Se2S (P1, triclinic)
functional: HSE06+D3
longest S bond length in the first coordination shell: 2.190 Å

Mg3Ga12Al (P4/mmm, tetragonal)
functional: r2SCAN
minimum Ga–Al interatomic distance: 2.88 Å
shortest Ga–Ga bond length: 2.88 Å
minimum Mg–Ga interatomic distance: 2.92 Å

SnV3O8 (Cm, monoclinic)
functional: r2SCAN+U
magnetic ordering (Curie) temperature: 196 K
mean-field critical temperature: 375 K
Weiss temperature: 359 K
magnon bandwidth: 343 meV
Dsw: 263 meV Å²
micromagnetic exchange constant: 2.2 pJ/m

Na2LiInCl6 (R3, rhombohedral)
functional: r2SCAN
total (electronic + ionic) dielectric constant: 6.3